{"formula": "LiAcMgPt2", "sg": "I-4m2, no. 119", "xc": "r²SCAN", "bulk resistivity times mean free path along the axis where the product is largest [×10⁻¹⁶ Ω m²]": 19.0}
{"formula": "ordered La3PSe0.5S1.5", "sg": "C2/m, no. 12", "xc": "r2SCAN+rVV10", "bulk resistivity times mean free path along the axis where the product is largest [×10⁻¹⁶ Ω m²]": 23.1}
{"formula": "NiSbO2", "sg": "R-3m", "xc": "r2SCAN+U", "bulk resistivity times mean free path along the axis where the product is largest [×10⁻¹⁶ Ω m²]": 58.1}
{"formula": "Hf2ZrSb", "sg": "Cmcm", "xc": "r²SCAN", "bulk resistivity times mean free path along the axis where the product is largest [×10⁻¹⁶ Ω m²]": 30.9}
{"formula": "Mg2Si", "sg": "P4/nmm, no. 129", "xc": "r²SCAN", "bulk resistivity times mean free path along the axis where the product is largest [×10⁻¹⁶ Ω m²]": 36.1}
{"formula": "Ba2Ag3In6", "sg": "P-62m, no. 189", "xc": "r²SCAN", "bulk resistivity times mean free path along the axis where the product is largest [×10⁻¹⁶ Ω m²]": 54.1}
{"formula": "Ba2Pt3AuGe4", "sg": "P-4m2", "xc": "r²SCAN", "bulk resistivity times mean free path along the axis where the product is largest [×10⁻¹⁶ Ω m²]": 39.2}
{"formula": "BaNiAl4", "sg": "Cmcm, no. 63", "xc": "r²SCAN", "bulk resistivity times mean free path along the axis where the product is largest [×10⁻¹⁶ Ω m²]": 34.1}